Compound	Space group	Functional	Result
Ba2Rh4Sn3Sb	P-4m2, #115	DFT-r2SCAN	per-atom electron population of the occupied Sn(5p) states 2.8; EF-referenced center of mass of the occupied Sn 5p partial DOS -2.88 eV; per-atom electron population of the occupied Sb(5s) states 1.6; EF-referenced center of mass of the occupied Sb 5s partial DOS -9.73 eV; per-atom electron population of the occupied Sb(5p) states 3.5; EF-referenced center of mass of the occupied Sb 5p partial DOS -3.32 eV
Sr2RhPd3Ga4	P-4m2, #115	DFT-r2SCAN	per-atom electron population of the occupied Rh(4d) states 8.5; EF-referenced center of mass of the occupied Rh 4d partial DOS -2.39 eV; per-atom electron population of the occupied Pd(4d) states 9.3; EF-referenced center of mass of the occupied Pd 4d partial DOS -3.52 eV; per-atom electron population of the occupied Ga(4s) states 1.3; EF-referenced center of mass of the occupied Ga 4s partial DOS -6.49 eV
La3Pd2Al7	R-3m, #166	DFT-r2SCAN	per-atom electron population of the occupied La(5d) states 2.3; EF-referenced center of mass of the occupied La 5d partial DOS -2.01 eV; per-atom electron population of the occupied La(4f) states 0.2; EF-referenced center of mass of the occupied La 4f partial DOS -1.44 eV; per-atom electron population of the occupied Pd(4d) states 9.3; EF-referenced center of mass of the occupied Pd 4d partial DOS -3.58 eV
Au2GaSn8	C2/m, #12	DFT-r2SCAN	per-atom electron population of the occupied Sn(5s) states 1.6; EF-referenced center of mass of the occupied Sn 5s partial DOS -6.88 eV; per-atom electron population of the occupied Sn(5p) states 2.4; EF-referenced center of mass of the occupied Sn 5p partial DOS -3.29 eV
Ta4WRu3	I4/mmm, #139	DFT-r2SCAN	per-atom electron population of the occupied Ta(5d) states 3.8; EF-referenced center of mass of the occupied Ta 5d partial DOS -3.56 eV; per-atom electron population of the occupied W(5d) states 5.2; EF-referenced center of mass of the occupied W 5d partial DOS -2.91 eV; per-atom electron population of the occupied Ru(4d) states 7.3; EF-referenced center of mass of the occupied Ru 4d partial DOS -3.71 eV
Hf6AuIn	Pm-3, #200	DFT-r2SCAN	per-atom electron population of the occupied Hf(5d) states 3.1; EF-referenced center of mass of the occupied Hf 5d partial DOS -1.48 eV; per-atom electron population of the occupied Au(5d) states 9.4; EF-referenced center of mass of the occupied Au 5d partial DOS -5.19 eV; per-atom electron population of the occupied In(5s) states 1.1; EF-referenced center of mass of the occupied In 5s partial DOS -6.54 eV
Rb4NpO5	I4, #79	r²SCAN+U	per-atom electron population of the occupied Rb(4p) states 5.9; centroid of the occupied Rb 4p PDOS (E_VBM = 0) -9.96 eV; per-atom electron population of the occupied Np(6d) states 1.8; centroid of the occupied Np 6d PDOS (E_VBM = 0) -2.54 eV; per-atom electron population of the occupied Np(5f) states 3.6; centroid of the occupied Np 5f PDOS (E_VBM = 0) -1.15 eV
Ca2YFe4SbO12	P-1, #2	r²SCAN+U	per-atom electron population of the occupied Y(4d) states 1.1; centroid of the occupied Y 4d PDOS (E_VBM = 0) -3.13 eV; per-atom electron population of the occupied Fe(3d) states 5.7; centroid of the occupied Fe 3d PDOS (E_VBM = 0) -5.29 eV; per-atom electron population of the occupied Sb(5s) states 0.7; centroid of the occupied Sb 5s PDOS (E_VBM = 0) -8.62 eV
La3Ru2Sn2	Immm, #71	DFT-r2SCAN	per-atom electron population of the occupied Sn(5s) states 1.3; EF-referenced center of mass of the occupied Sn 5s partial DOS -7.52 eV; per-atom electron population of the occupied Sn(5p) states 2.8; EF-referenced center of mass of the occupied Sn 5p partial DOS -2.12 eV
La3Ni6Rh2Pt	R-3m, #166	DFT-r2SCAN	per-atom electron population of the occupied La(5d) states 2.4; EF-referenced center of mass of the occupied La 5d partial DOS -2.95 eV; per-atom electron population of the occupied La(4f) states 0.3; EF-referenced center of mass of the occupied La 4f partial DOS -2.03 eV; per-atom electron population of the occupied Ni(3d) states 8.8; EF-referenced center of mass of the occupied Ni 3d partial DOS -1.82 eV
DyZnTl	P63/mmc	DFT-r2SCAN	per-atom electron population of the occupied Dy(5d) states 2.3; EF-referenced center of mass of the occupied Dy 5d partial DOS -2.14 eV; per-atom electron population of the occupied Zn(3d) states 9.9; EF-referenced center of mass of the occupied Zn 3d partial DOS -7.54 eV; per-atom electron population of the occupied Tl(6s) states 1.4; EF-referenced center of mass of the occupied Tl 6s partial DOS -7.38 eV
Cs2PdF4	P4/mmm, #123	DFT-r2SCAN	per-atom electron population of the occupied Cs(5p) states 6.0; centroid of the occupied Cs 5p PDOS (E_VBM = 0) -6.78 eV; per-atom electron population of the occupied Pd(4d) states 8.4; centroid of the occupied Pd 4d PDOS (E_VBM = 0) -1.36 eV; per-atom electron population of the occupied F(2p) states 5.7; centroid of the occupied F 2p PDOS (E_VBM = 0) -3.54 eV
Pd6Zn5Al	Immm, #71	DFT-r2SCAN	per-atom electron population of the occupied Pd(4d) states 9.5; EF-referenced center of mass of the occupied Pd 4d partial DOS -3.60 eV; per-atom electron population of the occupied Zn(3d) states 10; EF-referenced center of mass of the occupied Zn 3d partial DOS -7.64 eV; per-atom electron population of the occupied Al(3p) states 2.5; EF-referenced center of mass of the occupied Al 3p partial DOS -4.18 eV
Y2RuInC	P4/mmm, #123	DFT-r2SCAN	per-atom electron population of the occupied In(5p) states 2.3; EF-referenced center of mass of the occupied In 5p partial DOS -2.20 eV; per-atom electron population of the occupied C(2p) states 3.2; EF-referenced center of mass of the occupied C 2p partial DOS -3.69 eV
La5In2Si2	Cmce, #64	DFT-r2SCAN	per-atom electron population of the occupied La(5d) states 2.1; EF-referenced center of mass of the occupied La 5d partial DOS -1.58 eV; per-atom electron population of the occupied La(4f) states 0.1; EF-referenced center of mass of the occupied La 4f partial DOS -1.08 eV; per-atom electron population of the occupied In(5s) states 1.3; EF-referenced center of mass of the occupied In 5s partial DOS -5.18 eV
BaAg4Te3	P4/mmm, #123	r²SCAN+rVV10	per-atom electron population of the occupied Ag(4d) states 9.9; centroid of the occupied Ag 4d PDOS (E_VBM = 0) -4.37 eV; per-atom electron population of the occupied Ba(5p) states 6.0; centroid of the occupied Ba 5p PDOS (E_VBM = 0) -14.19 eV; per-atom electron population of the occupied Te(5s) states 1.8; centroid of the occupied Te 5s PDOS (E_VBM = 0) -11.50 eV